Simulation summary

[DFT-r2SCAN] La3Ag2Ga (P4/mmm): absorptive part of the interband relative permittivity at 0.5 eV = 49, absorptive part of the interband relative permittivity at 0.75 eV = 46, absorptive part of the interband relative permittivity at 1 eV = 35, absorptive part of the interband relative permittivity at 1.25 eV = 35, absorptive part of the interband relative permittivity at 1.5 eV = 25, absorptive part of the interband relative permittivity at 2 eV = 15
[DFT-r2SCAN] Ir₄Pt (R3̄m): TD-DFT reflectivity R at λ = 58.4 nm = 31.1 %, TD-DFT reflectivity R at λ = 30.4 nm = 3.28 %, TD-DFT optical penetration depth δ_p at λ = 58.4 nm = 3.4 nm, TD-DFT optical penetration depth δ_p at λ = 30.4 nm = 12.3 nm
[r²SCAN+rVV10] Cs₃Fe₂S₄ (Pnma): energy separation to the next valence band of the same spin = 0.00 eV
[DFT-r2SCAN] Mn₅Ga₂Al (I4/mmm): (ρλ)_max (worst transport axis) = 24.6 ×10⁻¹⁶ Ω m²
[r²SCAN+U+rVV10] NiHfBr₆ (P3̄1c): magnitude of m_s(Ni) with SOC = 1.63 Bohr magnetons
[HSE03] kotulskite (PdTe) (P63/mmc), (10-10) surface, 3.6 Å film: N(E) within ~0.2 eV of E_F = 0.450 states/eV per atom
[DFT-r2SCAN] InSbTe₂ (P4/mmm): elastic stiffness coefficient c12 = 51.40 GPa, elastic stiffness coefficient c44 = 12.07 GPa
[r²SCAN+U] Cd2Mn2O7 (P-1): E_form = -1.4 eV atom⁻¹